Computed values

1. Fm-3m MgO(100) with a P4_2/m PdS(001) overlayer: r2SCAN+rVV10 with HSE06 band edges VBM of the film relative to the substrate 1.36 eV, CBM of the film relative to the substrate -4.45 eV
2. neodymium sesquitelluride (Nd2Te3) (Pnma), (100) surface, terminated by Te over Nd and Te, from the bulk band edges: r2SCAN+rVV10 (remark: 4f levels left out) surface EA 4.90 eV
3. PtSnS4 (C2/m): r2SCAN+rVV10 elastic constant C11 37.6 GPa, elastic constant C12 17.9 GPa, elastic constant C13 19.3 GPa, elastic constant C22 171 GPa, elastic constant C23 40.1 GPa, elastic constant C33 157 GPa
4. ordered CoIn0.5Ga0.5 (P4/mmm): r²SCAN ε2 at 3 eV excluding the intraband (Drude) term 10, ε2 at 5 eV excluding the intraband (Drude) term 11
5. Mg2Ni2Zn (Immm): r²SCAN EFG Vzz (Mg) -1.29 ×10²¹ V/m², quadrupole asymmetry parameter for magnesium 0.65, magnitude of e²qQ/h at the Mg site 6.19 MHz, highest Mg NQR frequency 1.73 MHz, EFG Vzz (Ni) -4.09 ×10²¹ V/m², quadrupole asymmetry parameter for nickel 0.03
6. orthorhombic PdSn, uniaxial strain ∥ [010]: +1.6%, transverse dimensions constant: PBEsol electronic density of states near the Fermi level (within about 0.2 eV) 0.243 states/eV per atom
7. Y2NiN2 (I4/mmm): r²SCAN bare Drude plasma energy 1.58 eV, lowest principal unscreened plasma frequency 1.18 eV, energy of the lowest plasmon mode 10.74 eV, αs (opaque sample) 59 %, visible transmittance T_vis at a film thickness of 10 nm 58 %, hyperbolic spectral bandwidth Δ(ħω) 0.00 eV
8. NaTi3Bi5 (P6/mmm): r2SCAN+rVV10 ε2 at 0.5 eV excluding the intraband (Drude) term 37, ε2 at 0.75 eV excluding the intraband (Drude) term 26, ε2 at 1 eV excluding the intraband (Drude) term 20, ε2 at 1.25 eV excluding the intraband (Drude) term 21, ε2 at 1.5 eV excluding the intraband (Drude) term 11, ε2 at 2 eV excluding the intraband (Drude) term 12